We ran PET-OMAD-S (machine-learned potential) on TaAg3 (Pm-3m) and found that its conventional cell volume is 67.87 Å³ and its number of atoms in the cell is 4.
When ZrNb7 (P2/m) is calculated with ADP (force field), the unit-cell volume is 146.1 Å³, the number of atoms in the cell is 8 and the volume per atom is 18.26 Å³.
When the tin lead oxide Sn₃Pb₅O₁₂ (P1) is calculated with MACE-MPA-0 (machine-learned potential), the cell volume V is 311.5 Å³ and the number of formula units Z is 1.
When Mo₃Sn intermetallic (P6₃/mmc) is calculated with PBEsol, the cell volume V is 132.2 Å³ and the number of atoms in the cell is 8.
We ran r²SCAN on the hafnium zirconium nitride HfZr₂N (Cmmm) and found that its cell volume (Z = 2) is 142.1 Å³.
We ran PBEsol on AlSbO₄ (aluminium antimonate) (P4̄2₁m) and found that its cell volume (12 atoms) is 125.1 Å³ and its volume per atom is 10.43 Å³.
When Li2V5O12 (P1) is calculated with r2SCAN+U, the conventional cell volume is 255.9 Å³, the number of formula units Z is 1 and the volume per atom is 13.47 Å³.
We ran r2SCAN+rVV10 on ScZrTe₄Br (Pmm2) and found that its unit cell volume is 225.2 Å³ and its number of formula units Z is 1.
When Y4GaSi3 (Cm) is calculated with HSE06, the volume of the unit cell (Z = 2) is 354.5 Å³ and the volume per atom is 22.16 Å³.
We ran r²SCAN on InGaNAs (Pmc2₁) and found that its unit cell volume (8 atoms) is 149.4 Å³.
We ran r²SCAN on the francium cesium selenide Fr₂Cs₂Se (R3̄m) and found that its cell volume (hexagonal axes) is 1133 Å³, its number of atoms in the cell is 15 and its volume per atom is 75.52 Å³.
We ran r²SCAN on the lanthanum nickel oxide La₂NiO₂ (I4/mmm) and found that its conventional cell volume is 203.4 Å³, its number of atoms in the cell is 10 and its volume per atom is 20.34 Å³.